Within DFT-r2SCAN, LaZn₂Al₂ in I4/mmm is found to have a K0 of 81 GPa. Sc2TeSe2 in Immm was studied in r2SCAN+rVV10, where its K0 equals 49 GPa. La₂ZnSe₄ in Fd-3m was studied in r2SCAN+rVV10, where its K0 equals 55 GPa. Within DFT-r2SCAN, CuScSnS4 in Imma is found to have a K0 of 80 GPa. Nb₉Mo₇ in Pm-3m was studied in DFT-r2SCAN, where its K0 equals 218 GPa. KTaF₆ in Fm-3m was studied in DFT-PBEsol, where its K0 equals 15 GPa. CrIr₄ in I4/m was studied in DFT-r2SCAN, where its K0 equals 314 GPa. Cu₆FeO₈ in Fm-3m was studied in r2SCAN+U+rVV10, where its K0 equals 156 GPa. SrAg₄Ge₂ in Cmmm was studied in DFT-r2SCAN, where its K0 equals 73 GPa. Ta3W2Mo in P3m1 was studied in PET-OMat-S (machine-learned potential), where its K0 equals 232 GPa. Hf₄AuSiC₂ in P-6m2 was studied in PET-MAD-S 1.6 (machine-learned potential), where its K0 equals 153 GPa. Within DFT-r2SCAN, SrPb3Dy2Ta2O12 in P21 is found to have a K0 of 116 GPa. GaAl₂B₂₈ in P1 was studied in DFT-r2SCAN, where its K0 equals 184 GPa. Within SevenNet-0 (machine-learned potential), MoCu₃RuNi₃ in Cm is found to have a K0 of 199 GPa. GdAg₈In₇Te₁₂Se₄ in P1 was studied in r2SCAN+rVV10, where its K0 equals 43 GPa. Within DFT-r2SCAN, Ba₂InOsO₆ in Fm-3m is found to have a K0 of 161 GPa.